Simulation summary

We ran a learned potential, harmonic, at constant volume, without any electrons' part, on a structure that the potential relaxed and DFT didn't on Cu₂TiO₃ in Pmmn, orthorhombic and found that its constant-volume heat capacity C_V at 298 K (MLIP, harmonic approximation) is 118.2 J/(mol K). When Mn₆O₁₁F in Amm2, orthorhombic is calculated with r²SCAN+U, the hull distance is 26 meV per atom, the density of states at the Fermi level is 0.14 per eV per atom, the Sommerfeld parameter γ from the bare DOS at E_F is 5.8 mJ/(mol K²) and the calculated density is 5.08 g cm⁻³. When IrCd₂ in Fm3̄m, cubic is calculated with PET-OMAD-S (machine-learned potential), the lowest ω_opt(Γ) (< 0 if imaginary) is 136.1 1/cm, the α_V/3 (300 K) is 7.394 ppm/K, the mean Gruneisen parameter ⟨γ⟩ (300 K) is 1.286, the Cp (300 K) is 73.41 J/(mol K) and the standard entropy at 298.15 K is 130.41 J/(mol K). When ZrW₂N₄ in Pbcn, orthorhombic is calculated with r²SCAN, quasi-harmonic to first order, at constant pressure, with the electrons' part, if any, the C_P (r²SCAN, T = 300 K) is 121.8 J/(mol K). We ran DFT-r2SCAN on AuSn₂ in which Ni and Al respectively replace 4 of 8 Au and 8 of 16 Sn atoms (remark: it fails the test of stability) and found that its volume change on formation from the elements is 0.922 %, its heat of formation is -0.206 eV/atom and its energy relative to the lowest-energy decomposition products is 0.19 eV/atom. When Ni2FePdO6 in R3 is calculated with r²SCAN+U, harmonic, the r2SCAN+U top-to-bottom frequency ratio of the first phonon gap (1 if gapless) is 1, the r2SCAN+U ZPE is 67.2 meV per atom and the S_vib (298 K, r2SCAN+U) is 171 J/(mol K). When Cd₂SbAs₂Cl in C2/c, monoclinic (temperature: 300) is calculated with PET-OMAD, anharmonic (SCPH), at 300 K, on a structure that the potential relaxed and DFT didn't, the equilibrium volume at 300 K (SCPH, MLIP) is 27.57 Å3/atom and the vibrational entropy at 300 K from SCPH with a machine-learning potential is 256.2 J/(mol K). When HfZrTi₂Ir₂ in Imm2, orthorhombic (1/1 SL) is calculated with PBEsol+DMFT, the electronic specific heat coefficient is 12.210 mJ/(mol K²). We ran PBEsol+DMFT on Gd₂CuO₄ in I4/mmm, tetragonal and found that its electronic specific heat coefficient is 3.465 mJ/(mol K²). We ran r²SCAN+rVV10 on Sr4OBr6 in P63mc and found that its S_vib(50 K) is 77 J/(mol K), its S_vib(100 K) is 198 J/(mol K), its S_vib(200 K) is 360 J/(mol K), its S_vib(298 K) is 463 J/(mol K), its S_vib(600 K) is 650 J/(mol K) and its S_vib(1000 K) is 790 J/(mol K). When Nb₂MoCo in P4/mmm, tetragonal (under uniaxial strain of +3.6% in the [001] direction) is calculated with PBEsol+DMFT, the electronic specific heat coefficient is 15.200 mJ/(mol K²). When Tb₂O₂Se in P3̄m1, trigonal is calculated with r²SCAN+rVV10, harmonic, the ω_max (r2SCAN) is 561 1/cm, the entropy of lattice vibrations at 298 K at the r2SCAN level is 132.5 J/(mol K), the softest unstable phonon frequency calculated with the r2SCAN functional (negative, or 0 if there is none) is 0 1/cm and the harmonic volumetric specific heat at 298 K from r2SCAN with van der Waals corrections is 2.060 MJ/(m³·K). When Ag6Au5Zn in Immm is calculated with DFT-r2SCAN, the hull distance is 18 meV per atom, the E_coh is 3.07 eV/atom, the density of states at the Fermi level is 0.26 per eV per atom, the Sommerfeld parameter γ from the bare DOS at E_F is 7.4 mJ/(mol K²), the calculated density is 13.73 g cm⁻³ and the formation energy E_f calculated with spin–orbit coupling (SOC) is -0.081 eV/atom. When Ni₄ZnGa in C2/m, monoclinic is calculated with DFT-r2SCAN, the hull distance is 86 meV per atom, the E_coh is 4.00 eV/atom, the density of states at the Fermi level is 0.65 per eV per atom, the Sommerfeld parameter γ from the bare DOS at E_F is 9.18 mJ/(mol K²) and the calculated density is 9.08 g cm⁻³. We ran DFT-r2SCAN on Cu2MnGeS4 in Pmn21 and found that its S_vib(50 K) is 27.2 J/(mol K), its S_vib(100 K) is 80.8 J/(mol K), its S_vib(200 K) is 174.4 J/(mol K), its S_vib(298 K) is 243.2 J/(mol K), its S_vib(600 K) is 375.2 J/(mol K) and its S_vib(1000 K) is 475.2 J/(mol K). When MnFeNi₂B₄ in Pmm2, orthorhombic is calculated with r²SCAN, harmonic, the upper-to-lower edge frequency ratio of the lowest phonon band gap (r2SCAN, 1 if no gap) is 1.37, the E_ZPE (r2SCAN) is 74.7 meV per atom, the entropy of lattice vibrations at 298 K at the r2SCAN level is 126.4 J/(mol K) and the r2SCAN harmonic volumetric specific heat at 298 K is 3.71 MJ/(m³·K).